## theta-CuAl2 in I4/mcm
EAM (force field) results
cell volume (Z = 4): 176.6 Å³

## Sr7Bi3O2 in I4/mmm
r2SCAN+rVV10 results
cell volume: 711.1 Å³
number of formula units Z: 2

## AuScP2Se6 in P-31c
MACE-MPA-0+D3(BJ) (machine-learned potential) results
cell volume: 463.5 Å³
number of formula units Z: 2

## stannite copper cadmium tin selenide in I-42m
PET-OMAD-S+D3(BJ) (machine-learned potential) results
cell volume: 370.6 Å³
number of formula units Z: 2

## barium tetrafluoroborate (Ba(BF4)2) in R-3m
r²SCAN results
cell volume (hexagonal axes, 33 atoms): 419.8 Å³

## Na3H2F in P-3m1
GGA-PBEsol results
cell volume: 79.70 Å³
number of formula units Z: 1

## Al2RhMn in I4/mmm
r²SCAN results
cell volume: 109.2 Å³
number of atoms in the cell: 8
volume per atom: 13.65 Å³

## Co4Fe in I4/m
r²SCAN results
cell volume: 111.4 Å³
number of atoms in the cell: 10